Simulation summary

At the HSE06 level, the (111) beta-Ni2As2O7 surface (C2/m, No. 12) (O termination above O and Ni, from the bulk band edges) shows a surface ionisation energy of 8.68 eV.
According to r2SCAN, the (100) MnBiS2Br surface (C2/m, No. 12) (6.2 Å thin film) (remark: not the ground state) has a surface ionisation energy of 4.25 eV.